Simulation summary

olivine-type Ca2GeO4(010) covered by cubic Si(100), lattice match 2
functional: r²SCAN+rVV10 with HSE06 band edges
valence offset (film less substrate): 3.56 eV
conduction offset (film less substrate): -0.781 eV